DFT results

Task: estimate the HISS result for La2Ni3PtSi4 (P-4m2).
Answer: unit cell volume (Z = 1) 162.9 Å³

Q: What does EAM (force field) give for NiAl3 (Pmmm) (remark: doubtful: it relaxed to a cell whose proportions differ from the given one's by over 8%)?
A: The unit cell volume (4 atoms) is 61.47 Å³ and the volume per atom is 15.37 Å³.

Task: estimate the r2SCAN result for Sr2PdAg (Fm-3m).
Answer: unit cell volume (16 atoms) 437.4 Å³ and volume per atom 27.34 Å³

Task: estimate the PBEsol result for ordered Sn2Ge0.5Si0.5C (Pm).
Answer: unit cell volume (8 atoms) 176.8 Å³ and volume per atom 22.10 Å³

Task: estimate the PBE+D3 result for SnS2 (I-42d).
Answer: unit cell volume (Z = 4) 328.9 Å³

Task: estimate the PET-OMat-S (machine-learned potential) result for InGa2Al2Sb5 (R3m).
Answer: unit cell volume (hexagonal axes) 940.9 Å³ and number of formula units Z 3

Task: estimate the HSE06 result for InPS2Se2 (P1).
Answer: unit cell volume 164.6 Å³ and number of formula units Z 1

Q: What does PET-OMAD-S (machine-learned potential) give for AlBN2 (Cm)?
A: The unit cell volume is 129.6 Å³, the number of atoms in the cell is 16 and the volume per atom is 8.100 Å³.

Task: estimate the r2SCAN result for AlVO4 (P2/c).
Answer: unit cell volume (12 atoms) 109.2 Å³

Q: What does PBEsol give for B2 CoSi?
A: The unit cell volume (2 atoms) is 21.06 Å³ and the volume per atom is 10.53 Å³.

Q: What does r2SCAN give for KAl3Si (I4mm)?
A: The unit cell volume (10 atoms) is 214.9 Å³.

Task: estimate the PBEsol result for YInHf2O7 (Imma).
Answer: unit cell volume (44 atoms) 556.6 Å³

Q: What does SG4 give for Pb2CN2Br2 (C2/m)?
A: The unit cell volume is 316.9 Å³, the number of formula units Z is 2 and the volume per atom is 22.64 Å³.

Task: estimate the rev-vdW-DF2 result for PbBiCuO2S (P4/nmm).
Answer: unit cell volume 212.0 Å³, number of atoms in the cell 12 and volume per atom 17.67 Å³

Q: What does MACE-MPA-0+D3(BJ) (machine-learned potential) give for ordered Cd0.5Zn0.5S (R3m)?
A: The unit cell volume (hexagonal axes) is 267.0 Å³ and the number of atoms in the cell is 12.

Task: estimate the r2SCAN result for PbSn4Te5 (R-3m).
Answer: unit cell volume (hexagonal axes) 985.6 Å³ and number of atoms in the cell 30

Q: What does PBEsol give for Ti2GaN (P63/mmc)?
A: The unit cell volume is 101.3 Å³ and the number of atoms in the cell is 8.

Task: estimate the PBE result for TiCo2Al2 (I4/mmm).
Answer: unit cell volume 134.1 Å³ and number of formula units Z 2

Q: What does r2SCAN give for Li2AuAs (P63/mmc)?
A: The unit cell volume is 134.7 Å³ and the number of atoms in the cell is 8.

Q: What does PBEsol give for Rb3Nb8O12 (I4/mmm)?
A: The unit cell volume (46 atoms) is 671.1 Å³ and the volume per atom is 14.59 Å³.

Task: estimate the RPBE result for NiAl2 (I4/mmm).
Answer: unit cell volume (Z = 2) 81.57 Å³ and volume per atom 13.60 Å³

Q: What does PBEsol give for Pd3Ag4 (Immm)?
A: The unit cell volume is 218.9 Å³ and the number of formula units Z is 2.

Q: What does r2SCAN give for SmDy2ErN4 (P2/m)?
A: The unit cell volume (8 atoms) is 118.6 Å³.

Q: What does PBE give for perovskite KVF3 (remark: not the ground state)?
A: The unit cell volume is 72.92 Å³ and the number of formula units Z is 1.